Task: estimate the r²SCAN result for tetragonal GeNb4Ni [P4/mcc, #124].
Answer: volume per atom 16.3 Å3/atom

Task: estimate the GGA-PBEsol result for orthorhombic AsB3Sb2 [Imm2, #44].
Answer: density 5.915 g/cm^3, average nearest-neighbor distance ⟨dNN⟩ 2.136 Å, As–neighbour distance averaged over the 4 closest atoms 2.099 Å and Sb–neighbour distance averaged over the 4 closest atoms 2.256 Å

Q: What does r²SCAN give for Ho2O7Zr2 pyrochlore (remark: without LO-TO splitting)?
A: The highest phonon wavenumber at q = 0 (without LO–TO splitting) is 783 cm⁻¹.

Q: What does GGA-PBE give for cubic CaLi [Pm-3m, #221]?
A: The density is 1.24 g/cm^3, the signed distance to the hull of all other phases (positive above) is 25 meV atom⁻¹, the cohesive energy of the solid is 1.75 eV per atom and the DOS(EF) is 0.92 per eV per atom.

Q: What does PET-OMat-S (machine-learned potential) give for tetragonal Ag2As2Ba [I4/mmm, #139] (remark: without LO-TO splitting)?
A: The highest phonon wavenumber at q = 0 (without LO–TO splitting) is 203 cm⁻¹.

Task: estimate the r²SCAN, from the optical spectrum result for Ag4CoScO4 [P2/m].
Answer: plasma frequency of the conduction electrons 3.11 eV

Task: estimate the GGA-PBEsol result for zinc-blende SZn (-1.2% isotropic strain within the (001) plane) (remark: doubtful).
Answer: lattice strain perpendicular to the (001) planes 1.459 %

Q: What does r²SCAN give for orthorhombic F4MoO2Rb2 [Ama2, #40]?
A: The density is 4.14 g/cm^3, the signed distance to the hull of all other phases (positive above) is -64 meV atom⁻¹ and the cohesive energy of the solid is 4.61 eV per atom.

Q: What does PET-OMat-S (machine-learned potential) give for tetragonal AlAs2Ga2Sb [I-4m2, #119]?
A: The lowest zone-centre optic mode frequency (negative when imaginary) is 59.67 cm⁻¹, the average κL at 300 K is 20.73 W/m-K, the basal-plane (⊥ c) lattice thermal conductivity at T = 300 K is 23.25 W/m-K and the mean phonon thermal conductivity κph at 300 K, excluding phonon-isotope scattering is 21.00 W/m-K.

Task: estimate the isotropic Eliashberg theory in PBEsol result for cubic Al4Re [Im-3m, #229].
Answer: isotropic Migdal–Eliashberg critical temperature 6.9 K

Task: estimate the HSE result for monoclinic CuMo2O8Sc [C2/m, #12].
Answer: computed smallest direct gap 3.50 eV

Q: What does PBEsol, harmonic give for TbAl2Ge2 [P-3m1]?
A: The PBEsol average force constant of germanium is 141 N/m.

Q: What does r²SCAN with the coupling to phonons give for tetragonal LaTh2 [I4/mmm, #139]?
A: The Sommerfeld constant γ from r2SCAN is 28.05 mJ/(mol K²).

Task: estimate the r²SCAN result for In4Hf3O12 [P-1].
Answer: formation energy from the elements -2.72 eV per atom

Task: estimate the r²SCAN result for LuAlB4 [Cmmm].
Answer: magnetic moment per atom 0.00 Bohr magnetons per atom

Task: estimate the PET-OMAD-S (machine-learned potential) result for hexagonal B2Nb.
Answer: bulk modulus B 253 GPa